Calculated properties

| Compound | Symmetry | Functional | Result |
|---|---|---|---|
| Pd5AlSb | P4/mmm | r2SCAN | E_above_hull 78 meV/atom; atomization energy per atom 4.33 eV atom⁻¹; DOS at the Fermi level 0.26 per eV per atom; bare electronic specific heat coefficient γ 4.34 mJ/(mol K²); crystal density 10.02 g/cm3; formation enthalpy with spin-orbit coupling -0.515 eV atom⁻¹ |
| LaZn2 | P63/mmc, No. 194 | r2SCAN | E_above_hull 50 meV/atom; atomization energy per atom 2.64 eV atom⁻¹; DOS at the Fermi level 0.45 per eV per atom; bare electronic specific heat coefficient γ 3.21 mJ/(mol K²); crystal density 7.17 g/cm3 |
| HfZr2Au | P4mm, No. 99 | r2SCAN | E_above_hull 52 meV/atom; atomization energy per atom 5.60 eV atom⁻¹; DOS at the Fermi level 0.63 per eV per atom; bare electronic specific heat coefficient γ 5.92 mJ/(mol K²); crystal density 10.88 g/cm3; formation enthalpy with spin-orbit coupling -0.329 eV atom⁻¹ |
| Ta6W5Mn | Immm, No. 71 | r2SCAN | E_above_hull 39 meV/atom; atomization energy per atom 7.64 eV atom⁻¹; DOS at the Fermi level 0.67 per eV per atom; bare electronic specific heat coefficient γ 18.8 mJ/(mol K²); crystal density 17.16 g/cm3; formation enthalpy with spin-orbit coupling -0.071 eV atom⁻¹ |
| LaPt4Bi12 | Im-3, No. 204 | r2SCAN+rVV10 | E_above_hull 81 meV/atom; atomization energy per atom 3.76 eV atom⁻¹; DOS at the Fermi level 0.58 per eV per atom; bare electronic specific heat coefficient γ 23.1 mJ/(mol K²); crystal density 11.66 g/cm3; formation enthalpy with spin-orbit coupling -0.203 eV atom⁻¹ |
| Ti3Co2In | P4/mmm | r2SCAN | E_above_hull 42 meV/atom; atomization energy per atom 4.64 eV atom⁻¹; DOS at the Fermi level 0.51 per eV per atom; bare electronic specific heat coefficient γ 7.14 mJ/(mol K²); crystal density 6.83 g/cm3 |
| VNi2Zn | P4/mmm | r2SCAN | E_above_hull 5 meV/atom; atomization energy per atom 4.09 eV atom⁻¹; DOS at the Fermi level 0.59 per eV per atom; bare electronic specific heat coefficient γ 5.56 mJ/(mol K²); crystal density 8.38 g/cm3 |
| Fe2TaSi | Cmcm, No. 63 | r2SCAN | E_above_hull 84 meV/atom; atomization energy per atom 5.80 eV atom⁻¹; DOS at the Fermi level 0.63 per eV per atom; bare electronic specific heat coefficient γ 5.96 mJ/(mol K²); crystal density 10.18 g/cm3; formation enthalpy with spin-orbit coupling -0.315 eV atom⁻¹ |